According to r2SCAN+U, trigonal KMnNpO6 [P312] has an energy above hull of 130 meV/atom and a density of 5.04 g/cm³.